formula  space group  method  hull distance [meV/atom]  atomisation energy per atom [eV atom⁻¹]  electronic DOS g(EF) [per eV per atom]  unrenormalized Sommerfeld coefficient γ0 [mJ/(mol K²)]  theoretical density [g/cm3]
NbMo2Se4S2  R3m  r2SCAN+rVV10  6  4.88  0.27  5.85  6.05